formula & space group & functional & remark & result \\
\hline
monoclinic strontium molybdenum oxide (SrMo$_{3}$O$_{10}$) & P2$_{1}$/c & r2SCANh & - & unit cell volume 737.5 Å³; number of atoms in the cell 56 \\
ScBO3 & P21/c & r2SCAN meta-GGA & - & unit cell volume (Z = 12) 570.0 Å³; volume per atom 9.500 Å³ \\
orthorhombic LaRuAl intermetallic & Pnma & r2SCAN meta-GGA & - & unit cell volume 247.8 Å³; number of atoms in the cell 12 \\
monoclinic Ni$_{4}$CaS$_{4}$O$_{4}$ & C2/m & PET-OMat-S (machine-learned potential) & doubtful: it relaxed to a cell whose proportions differ from the given one's by over 8% & unit cell volume 382.0 Å³; number of atoms in the cell 26 \\
monoclinic polyethylene & P2$_{1}$/m & HSE06+D3 & - & unit cell volume (Z = 2) 43.68 Å³ \\
TaOsIrZn & F-43m & DFT (PBE) & - & unit cell volume (16 atoms) 241.9 Å³ \\
hexagonal MoNi$_{3}$ intermetallic & P6$_{3}$/mmc & r2SCAN+rVV10 & - & unit cell volume (8 atoms) 91.82 Å³; volume per atom 11.48 Å³ \\
Sc2GeSe4 & R-3m & r2SCAN meta-GGA & - & unit cell volume (hexagonal axes) 513.2 Å³; number of atoms in the cell 21 \\
cubic barium hexafluorotitanate & Fm$\bar{3}$m & r2SCAN+U+rVV10 & - & unit cell volume (Z = 4) 707.8 Å³; volume per atom 22.12 Å³ \\
cubic rubidium silver europium chloride (Rb$_{2}$AgEuCl$_{6}$) & Fm$\bar{3}$m & r2SCAN+rVV10 & - & unit cell volume (Z = 4) 1196 Å³ \\
tetragonal indium arsenate & I4$_{1}$/amd & r2SCAN meta-GGA & - & unit cell volume (24 atoms) 292.0 Å³; volume per atom 12.17 Å³ \\
hexagonal GaHf$_{4}$C$_{2}$Te & P$\bar{6}$m2 & rMS-RPBEl & - & unit cell volume 133.9 Å³; number of formula units Z 1 \\
Cd6S5Se & C2/m & r2SCAN+SOC & - & unit cell volume 497.0 Å³; number of atoms in the cell 24 \\
tetragonal lanthanum platinum nickel silicide (LaPtNiSi$_{2}$) & I4mm & MACE-MPA-0 (machine-learned potential) & - & unit cell volume (10 atoms) 176.8 Å³ \\
cubic SnZn$_{4}$SiO$_{8}$ & F$\bar{4}$3m & DFT (PBEsol) & - & unit cell volume 594.9 Å³; number of atoms in the cell 56 \\
rhombohedral Y$_{6}$AtO$_{12}$ & R$\bar{3}$ & r2SCAN meta-GGA & - & unit cell volume (hexagonal axes, Z = 3) 802.6 Å³ \\